First-principles data

| Compound | Symmetry | Theory | Result | experimental value |
|---|---|---|---|---|
| PtBr | R-3m, no. 166 | r2SCAN+rVV10 | E above hull 0.0 meV per atom; cohesive energy 4.04 eV per atom; crystal density 10.37 g/cm^3; E_form (SOC) -0.207 eV per atom | - |
| W2O3(PO4)2 | Pnma, no. 62 | r2SCAN | E above hull 0.0 meV per atom; cohesive energy 5.91 eV per atom; crystal density 5.06 g/cm^3; E_form (SOC) -2.304 eV per atom | - |
| jacobsite (MnFe2O4) | - | r2SCAN+U | E above hull 0.0 meV per atom; crystal density 4.93 g/cm^3 | density = 4.99 g/cm³ (polycrystal, X-ray density) |
| C22H36CuN6O12 | P-1 | r2SCAN+rVV10 | E above hull 136 meV per atom; cohesive energy 4.62 eV per atom; crystal density 1.67 g/cm^3 | - |
| In2SnS5 | P1, no. 1 | r2SCAN+rVV10 | E above hull 169 meV per atom; cohesive energy 3.53 eV per atom; crystal density 3.71 g/cm^3; E_form (SOC) -0.508 eV per atom | - |
| KIO3 | R3c, no. 161 | r2SCAN | E above hull 0.0 meV per atom; cohesive energy 3.12 eV per atom; crystal density 4.00 g/cm^3; E_form (SOC) -0.980 eV per atom | KIO3 (P1): formation enthalpy = -508.2 kJ/mol (298 K); KIO3 (triclinic, P1): density = 3.89 g/cm³ |
| Cs3Sr2US6 | C2/m, no. 12 | r2SCAN+rVV10 | E above hull 0.0 meV per atom; cohesive energy 4.50 eV per atom; crystal density 4.45 g/cm^3; E_form (SOC) -1.947 eV per atom | - |
| Na2Ca3Br6Cl2 | R-3m, no. 166 | r2SCAN+rVV10 | E above hull 26 meV per atom; cohesive energy 3.81 eV per atom; crystal density 2.89 g/cm^3 | - |
| SrMgCl4 | I4_1/a, no. 88 | r2SCAN+rVV10 | E above hull 32 meV per atom; cohesive energy 4.05 eV per atom; crystal density 2.74 g/cm^3 | - |
| olivine-type Cd2GeO4 | Pnma, no. 62 | r2SCAN | E above hull 0.0 meV per atom; cohesive energy 4.05 eV per atom; crystal density 6.24 g/cm^3 | density = 6.4 g/cm³ (olivine, direct density measurement) |
| Rb5Tc2O6 | C2/c, no. 15 | r2SCAN | E above hull 0.0 meV per atom; cohesive energy 4.17 eV per atom; crystal density 4.33 g/cm^3 | - |
| CsCrGe2Cl8 | P-3, no. 147 | r2SCAN+U+rVV10 | E above hull 35 meV per atom; crystal density 3.20 g/cm^3 | - |
| MgZn7O8 | Cm, no. 8 | r2SCAN | E above hull 12 meV per atom; cohesive energy 3.96 eV per atom; crystal density 5.36 g/cm^3 | - |
| PN4H8Cl | Pbcn, no. 60 | r2SCAN+rVV10 | E above hull 17 meV per atom; cohesive energy 3.60 eV per atom; crystal density 1.59 g/cm^3 | - |
| AgMgGaSe3 | Cm | r2SCAN+rVV10 | E above hull 37 meV per atom; cohesive energy 3.48 eV per atom; crystal density 4.84 g/cm^3 | - |
| Fe2ScTiO6 | R3, no. 146 | r2SCAN+U | E above hull 41 meV per atom; crystal density 4.66 g/cm^3 | - |
| LiAgTe | F-43m, no. 216 | r2SCAN | E above hull 11 meV per atom; cohesive energy 2.88 eV per atom; crystal density 5.59 g/cm^3; E_form (SOC) -0.631 eV per atom | - |
| NaAg2InCl6 | R3, no. 146 | r2SCAN+rVV10 | E above hull 12 meV per atom; cohesive energy 3.07 eV per atom; crystal density 3.97 g/cm^3 | - |
| Mg2ScTaN4 | P2/m, no. 10 | r2SCAN | E above hull 24 meV per atom; cohesive energy 5.83 eV per atom; crystal density 6.43 g/cm^3; E_form (SOC) -1.511 eV per atom | - |
| SrTiGe2O7 | C2, no. 5 | r2SCAN | E above hull 56 meV per atom; cohesive energy 5.62 eV per atom; crystal density 4.63 g/cm^3 | - |
| KCu2InCl6 | R-3, no. 148 | r2SCAN+rVV10 | E above hull 49 meV per atom; cohesive energy 3.24 eV per atom; crystal density 3.21 g/cm^3 | - |
| SiPN3 | P21 | r2SCAN | E above hull 10 meV per atom; cohesive energy 5.30 eV per atom; crystal density 3.00 g/cm^3 | - |
| Sr3CaN2Cl2 | Cm | r2SCAN | E above hull 13 meV per atom; cohesive energy 4.16 eV per atom; crystal density 3.79 g/cm^3 | - |
| LiCmTi2O6 | Pmc21 | r2SCAN | E above hull 7 meV per atom; cohesive energy 6.46 eV per atom; crystal density 6.62 g/cm^3; total magnetic moment 0.00 μB per formula unit; E_form (SOC) -3.280 eV per atom | - |